First-principles data

langasite-type TaGa3Ca3Si2O14 by derived from HSE06, and from the study of self-trapping (r2SCAN, with the carrier's self-interaction removed), with any spin-orbit correction → calculated electron polaron level relative to the valence band maximum, with any spin-orbit correction to E_g 3.96 eV